Calculated properties

We ran r2SCAN meta-GGA on BiMg2IrO8 [Cmmm] and found that its one-dimensional rms displacement of Bi atoms at 298 K is 0.070 Å, its one-dimensional rms displacement of Mg atoms at 298 K is 0.076 Å, its one-dimensional rms displacement of Ir atoms at 298 K is 0.056 Å and its one-dimensional rms displacement of O atoms at 298 K is 0.083 Å. When Ba2CoMoO6 [Fm-3m] is calculated with r2SCAN+U, the one-dimensional rms displacement of Ba atoms at 298 K is 0.077 Å, the one-dimensional rms displacement of Co atoms at 298 K is 0.070 Å, the one-dimensional rms displacement of Mo atoms at 298 K is 0.058 Å and the one-dimensional rms displacement of O atoms at 298 K is 0.085 Å. We ran r2SCAN meta-GGA on Ca4YO(BO3)3 (yttrium calcium oxyborate) [Cm] and found that its one-dimensional rms displacement of Ca atoms at 298 K is 0.092 Å, its one-dimensional rms displacement of Y atoms at 298 K is 0.078 Å, its one-dimensional rms displacement of B atoms at 298 K is 0.080 Å and its one-dimensional rms displacement of O atoms at 298 K is 0.104 Å. We ran r2SCAN meta-GGA on BaPdTeO6 [P312] and found that its one-dimensional rms displacement of Ba atoms at 298 K is 0.092 Å, its one-dimensional rms displacement of Pd atoms at 298 K is 0.068 Å, its one-dimensional rms displacement of Te atoms at 298 K is 0.068 Å and its one-dimensional rms displacement of O atoms at 298 K is 0.093 Å.